{"compound": "Zr₂Ni", "space_group": "#140", "method": "PET-OMat-S (machine-learned potential)", "unit-cell volume (Z = 4) [Å³]": 221.4}
{"compound": "YInGa2N4", "space_group": "I-4", "method": "mBEEF", "cell volume V (16 atoms) [Å³]": 222.8}
{"compound": "VS2", "space_group": "I-4m2", "method": "DFT (r2SCAN)", "unit-cell volume (Z = 8) [Å³]": 438.5}
{"compound": "Pb₂SnGeCl₈", "space_group": "#10", "method": "optB88-vdW", "cell volume V [Å³]": 331.5, "number of formula units Z": 1, "volume per atom [Å³]": 27.63}
{"compound": "Al2W3O12", "space_group": "Pbcn", "method": "MS2", "unit-cell volume [Å³]": 1051, "number of formula units Z": 4, "volume per atom [Å³]": 15.45}
{"compound": "sodium oxide", "space_group": "#224", "method": "DFT (r2SCAN)", "cell volume (6 atoms) [Å³]": 124.0, "volume per atom [Å³]": 20.67}
{"compound": "SrAs2P", "space_group": "C2/m", "method": "DFT (r2SCAN)", "cell volume V [Å³]": 391.4, "number of formula units Z": 4, "volume per atom [Å³]": 24.46}
{"compound": "phosphorus pentafluoride", "space_group": "#194", "method": "PET-MAD-S 1.6+D3(BJ) (machine-learned potential)", "cell volume V (12 atoms) [Å³]": 151.7}
{"compound": "Ir₄Rh₅Ni", "space_group": "#123", "method": "MACE-MPA-0 (machine-learned potential)", "cell volume V (Z = 1) [Å³]": 139.7, "volume per atom [Å³]": 13.97}
{"compound": "ordered Hf₀.₇₅Ti₀.₂₅O₂", "space_group": "#10", "method": "DFT (r2SCAN)", "volume of the conventional unit cell [Å³]": 142.9, "number of atoms in the cell": 12, "volume per atom [Å³]": 11.91}
{"compound": "Y₂SnSiO₇", "space_group": "#8", "method": "DFT (PBEsol)", "unit cell volume (22 atoms) [Å³]": 313.1}
{"compound": "Ti₃O₃F₆·H₂O", "space_group": "#35", "method": "r2SCANh", "cell volume [Å³]": 369.3, "number of formula units Z": 2}
{"compound": "ScRu3Sn2", "space_group": "P-3m1", "method": "MACE-MPA-0 (machine-learned potential)", "cell volume [Å³]": 198.8, "number of formula units Z": 2}
{"compound": "CrRu₃", "space_group": "#187", "method": "SevenNet-l3i5 (machine-learned potential)", "conventional cell volume [Å³]": 54.73, "number of formula units Z": 1}
{"compound": "orthorhombic lithium indium diselenide", "method": "DFT (r2SCAN)", "volume of the unit cell [Å³]": 422.7, "number of formula units Z": 4, "volume per atom [Å³]": 26.42}
{"compound": "Ca₃Ag₉In₂", "space_group": "#71", "method": "DFT (r2SCAN)", "conventional cell volume (28 atoms) [Å³]": 617.4}